DFT results

| crystal | space group | system | functional | remark | result |
|---|---|---|---|---|---|
| K2NiF4-type K$_{2}$MgF$_{4}$ | - | - | DFT-r2SCAN | - | Mg quadrupolar coupling constant C$_{Q}$ (absolute value) 1.11 MHz; frequency of the uppermost Mg NQR line 0.333 MHz |
| orthorhombic La$_{5}$FeZn$_{2}$ | Pbam | - | DFT-r2SCAN | - | La 5d projected DOS at the Fermi level (states/eV per La atom) 0.80; La 4f projected DOS at the Fermi level (states/eV per La atom) 0.096; Fe 3d projected DOS at the Fermi level (states/eV per Fe atom) 0.64; Zn 3d projected DOS at the Fermi level (states/eV per Zn atom) 0.009 |
| orthorhombic UO$_{2}$(OH)$_{2}$ (uranyl hydroxide) | Cmce | - | r²SCAN+rVV10 and r²SCAN | - | dimensionless Fröhlich coupling strength for electrons 5.17; polaron binding energy E$_{pol}$ (electron) 344 meV; Fröhlich polaron coupling constant for holes 3.43; E$_{b}$ (hole polaron) 214 meV; polaron mass for holes 5.4 m₀; average LO phonon energy 58 meV |
| C8H10 | Pbca | -1.5% biaxial strain in the (100) plane | r²SCAN+D3(BJ) | - | energy relative to the unstrained structure 0.166 meV atom⁻¹; average in-plane stress (σ$_{xx}$ + σ$_{yy}$)/2 (tensile > 0) -0.183 GPa |
| IrN2Cl4 | P-1 | - | DFT-HSE06 | - | theoretical lowest direct bandgap 1.15 eV |
| trigonal SrRu$_{2}$O$_{6}$ | P$\bar{3}$1m | - | DFT-r2SCAN | - | G-modulus 43 GPa; Young's modulus (Y) 113 GPa |
| tetragonal CaAu$_{8}$ | I4/mmm | - | DFT-r2SCAN | - | calcium electric field gradient (V$_{zz}$) -1.07 ×10²¹ V/m²; asymmetry parameter of the electric field gradient at Ca 0.00; Ca quadrupolar coupling constant C$_{Q}$ (absolute value) 1.06 MHz; frequency of the uppermost Ca NQR line 0.227 MHz |
| Ba2CoNbO6 | I4/mmm | at 300 K | r²SCAN+U | - | cutoff frequency for 50% of the phonon heat transport in 100 nm grains 126 cm-1; cutoff frequency for 90% of the phonon heat transport in 100 nm grains 282 cm-1 |
| trigonal BaMg$_{2}$Sb$_{2}$ | P$\bar{3}$m1 | elements: metals | DFT-r2SCAN | - | minimum anti-site pair energy 3.11 eV |
| monoclinic ZrHf$_{2}$O$_{6}$ | Cm | - | HSE06+BSE | - | lowest direct exciton binding energy 0.863 eV; spectral position of the lowest-energy bright exciton 5.017 eV; refractive index at λ = 589 nm from the Bethe–Salpeter equation 2.171 |
| tetragonal Ti$_{3}$Co$_{4}$Al | P4/mmm | - | DFT-r2SCAN | - | nearest-neighbour bond length d(Ti–Co) 2.55 Å; nearest-neighbour bond length d(Co–Al) 2.57 Å |
| Mg4LaZn | P4/mmm | - | MACE-MPA-0 (machine-learned potential) | - | lowest optical phonon frequency at Γ (imaginary shown as negative) 66.72 cm-1 |
| cubic CaYZn$_{4}$ | F$\bar{4}$3m | - | PET-OMat-S (machine-learned potential) | - | G$_{H}$ 29.24 GPa; Young's modulus E in the Hill approximation 74.84 GPa; C11 91.40 GPa; C12 39.25 GPa; C44 31.56 GPa; ν$_{H}$ 0.280 |
| triclinic Ag$_{3}$In(IO$_{3}$)$_{6}$ | P$\bar{1}$ | - | DFT-r2SCAN | - | hull distance 5 meV atom⁻¹; cohesive energy per atom 2.93 eV/atom; D$_{calc}$ 5.64 g/cm³; ΔE$_{f}$ with SOC -0.430 eV/atom |
| a-As$_{21}$Te$_{50}$Se$_{29}$ | - | - | r²SCAN with HSE06's shift | a learned potential made the glass | refractive index (1550 nm) 3.954 |
| tetragonal Ag$_{2}$BeGeO$_{4}$ | I$\bar{4}$ | - | DFT-HSE06 | - | heat of formation -1.37 eV/atom |
| monoclinic Y$_{2}$NiGeO$_{6}$ | P2$_{1}$/c | - | r²SCAN+U | - | theoretical rate of change of the minimum vertical gap with the natural logarithm of volume -1.62 eV; logarithmic derivative of the magnetic moment with respect to volume 0.00; modulus of hydrostatic compression 193 GPa |
| monoclinic Bi$_{2}$CuO$_{6}$ | P2$_{1}$/c | - | DFT-r2SCAN | - | largest local moment 0.79 μB; saturation magnetization 0.12 T; unsigned degree of spin polarisation at E$_{F}$ 84 %; lowest energy among non-FM spin configurations, referenced to FM 8 meV per magnetic atom |
| MoTe$_{2}$(001) [P2$_{1}$/m] deposited on AlGaAs$_{2}$(100) [P$\bar{4}$m2] [zincblende (110)] | - | - | r²SCAN+rVV10 with HSE06 band edges | this method failed a lab check: a barrier's change between two metals on one substrate | electron barrier height 1.12 eV; hole barrier height 0.632 eV |
| ScZr4Ru5 | P4/mmm | - | DFT-r2SCAN | - | Sc 3d PDOS per atom integrated over occupied states 1.8; occupied Sc 3d band center relative to the Fermi level -2.03 eV; Zr 4d PDOS per atom integrated over occupied states 2.9; occupied Zr 4d band center relative to the Fermi level -2.74 eV; Ru 4d PDOS per atom integrated over occupied states 7.4; occupied Ru 4d band center relative to the Fermi level -2.44 eV |
| tetragonal Ba$_{5}$Au$_{2}$O$_{8}$ | I4/mmm | - | DFT-r2SCAN | - | pressure shift rate of the highest-frequency vibrational mode 5.3 cm-1/GPa; −∂ln ν/∂ln V for the topmost phonon mode 0.85; lowest mode gamma of vibrations at 50 cm-1 or higher -0.1; bulk modulus of elasticity 89 GPa |
| CaCuAs | P63/mmc | holes | HSE06 + spin-orbit coupling | - | Seebeck coefficient at 900 K and a carrier concentration of 1e+18 cm⁻³ 158 μV/K; Seebeck coefficient at 900 K and a carrier concentration of 1e+19 cm⁻³ 246 μV/K; Seebeck coefficient at 900 K and a carrier concentration of 1e+20 cm⁻³ 146 μV/K |
| Mn8Si | Fmm2 | - | DFT-r2SCAN | - | heat of formation -0.07 eV/atom |
| a-Hf$_{16.67}$Si$_{16.67}$O$_{66.67}$ (at.%) | - | hafnium-site vanadium, mean over sites, Fermi level at the valence band's top, against bcc V and hcp Hf | DFT-r2SCAN | the same calculation in HSE06 failed its lab check; a learned potential made the glass | E$_{f}$ (q = +1) 2.09 eV; E$_{f}$ (q = 0) 3.59 eV; E$_{f}$ (q = -1) 6.25 eV; E$_{f}$ (q = -2) 10.49 eV |